Computed values

| crystal | symmetry | functional | long-wave refractive index by DMFT |
|---|---|---|---|
| MnAlGeO5 | Pnnm | PBEsol+DMFT at 600 K with no U on the anions, paramagnetic, at long wavelengths | 1.884 |